MnRb2Se3 (No. 63) by r2SCAN + spin-orbit coupling -> μ_orb of Mn (spins ∥ c) 0.051 μB
Zn4Co2Y3 (No. 12) by r2SCAN + spin-orbit coupling -> Co orbital moment for magnetization along the b axis 0.076 μB
ScCrTeO6 (P-31c) by r2SCAN + spin-orbit coupling -> μ_orb of Cr (spins ∥ c) -0.025 μB, μ_orb of Cr (spins ∥ a) -0.024 μB
RuCoTaSc (No. 99) by r2SCAN + spin-orbit coupling -> μ_orb of Co (spins ∥ a) 0.062 μB, μ_orb of Ru (spins ∥ a) 0.003 μB
CrTlLi2F8 (No. 65) by r2SCAN + spin-orbit coupling -> Cr orbital moment for magnetization along the b axis -0.027 μB, μ_orb of Cr (spins ∥ a) -0.030 μB
RuNiLaP2 (No. 119) by r2SCAN + spin-orbit coupling -> μ_orb of Ru (spins ∥ a) -0.004 μB, μ_orb of P (spins ∥ a) 0.000 μB
PtPd2Fe2 (No. 71) by r2SCAN + spin-orbit coupling -> μ_orb of Pt (spins ∥ a) 0.096 μB
Fe2CoNiN (P4/mmm) by r2SCAN + spin-orbit coupling -> μ_orb of Co (spins ∥ c) 0.092 μB, μ_orb of N (spins ∥ c) 0.003 μB, μ_orb of Co (spins ∥ a) 0.084 μB
PtK2RbO4 (No. 119) by r2SCAN + spin-orbit coupling -> μ_orb of O (spins ∥ a) 0.002 μB
monoclinic NiCo2Se4 (C2/m) by r2SCAN + spin-orbit coupling -> Ni orbital moment for magnetization along the b axis 0.048 μB
antiperovskite IrMn3N (No. 221) by r2SCAN + spin-orbit coupling -> μ_orb of N (spins ∥ c) -0.003 μB, μ_orb of Ir (spins ∥ a) 0.025 μB, μ_orb of N (spins ∥ a) -0.001 μB
CoZr3N (No. 63) by r2SCAN + spin-orbit coupling -> μ_orb of Co (spins ∥ a) 0.049 μB, Co orbital moment for magnetization along the b axis 0.052 μB
ZnCoLa2N (No. 123) by r2SCAN + spin-orbit coupling -> μ_orb of Co (spins ∥ c) 0.079 μB, μ_orb of N (spins ∥ c) -0.002 μB, μ_orb of Co (spins ∥ a) 0.062 μB, μ_orb of N (spins ∥ a) 0.002 μB
FeCo5O12 (No. 12) by r2SCAN + spin-orbit coupling -> Fe orbital moment for magnetization along [102] 0.005 μB, Fe orbital moment for magnetization along the b axis 0.014 μB
Co15Fe2Y2 (No. 166) by r2SCAN + spin-orbit coupling -> μ_orb of Y (spins ∥ a) -0.010 μB
AuNi8 (No. 139) by r2SCAN + spin-orbit coupling -> μ_orb of Au (spins ∥ c) 0.031 μB, μ_orb of Au (spins ∥ a) 0.031 μB
Mn2MgTe4 (No. 227) by r2SCAN + spin-orbit coupling -> μ_orb of Mg (spins ∥ a) 0.002 μB, μ_orb of Mn (spins ∥ a) 0.035 μB, μ_orb of Te (spins ∥ a) 0.023 μB
ZnPd9Mo2 (No. 123) by r2SCAN + spin-orbit coupling -> μ_orb of Mo (spins ∥ c) -0.034 μB
GaCrSbO6 (P42nm) by r2SCAN + spin-orbit coupling -> μ_orb of Cr (spins ∥ c) -0.027 μB
BaMnF6 (R-3) by r2SCAN + spin-orbit coupling -> μ_orb of Mn (spins ∥ c) -0.018 μB
FeMgLa2C (No. 123) by r2SCAN + spin-orbit coupling -> μ_orb of Fe (spins ∥ c) 0.047 μB
Cu2Pt2Ni3 (No. 12) by r2SCAN + spin-orbit coupling -> Pt orbital moment for magnetization along the b axis 0.077 μB, Cu orbital moment for magnetization along the b axis -0.003 μB
CuRhNi (No. 156) by r2SCAN + spin-orbit coupling -> μ_orb of Ni (spins ∥ c) 0.058 μB, μ_orb of Ni (spins ∥ a) 0.052 μB
Ru2MnHf3 (No. 123) by r2SCAN + spin-orbit coupling -> μ_orb of Mn (spins ∥ c) -0.014 μB, μ_orb of Ru (spins ∥ a) -0.003 μB
AuNi2MnN (No. 123) by r2SCAN + spin-orbit coupling -> μ_orb of Ni (spins ∥ a) 0.032 μB, Ni orbital moment for magnetization along the b axis 0.013 μB
La3MnAl3Ge2 (P-62m) by r2SCAN + spin-orbit coupling -> μ_orb of La (spins ∥ a) -0.001 μB
ZnRu2Mn (No. 123) by r2SCAN + spin-orbit coupling -> μ_orb of Mn (spins ∥ c) 0.029 μB
Zn17MnHf (No. 160) by r2SCAN + spin-orbit coupling -> μ_orb of Hf (spins ∥ c) -0.007 μB
NiFe2Cr (No. 119) by r2SCAN + spin-orbit coupling -> μ_orb of Ni (spins ∥ c) 0.032 μB, μ_orb of Ni (spins ∥ a) 0.028 μB
Rb2CdCrCl6 (I4/mmm) by r2SCAN + spin-orbit coupling -> μ_orb of Cr (spins ∥ c) -0.031 μB
PtCoTi2 (No. 123) by r2SCAN + spin-orbit coupling -> μ_orb of Ti (spins ∥ c) -0.004 μB, μ_orb of Co (spins ∥ c) 0.047 μB, μ_orb of Pt (spins ∥ c) 0.007 μB, μ_orb of Ti (spins ∥ a) 0.005 μB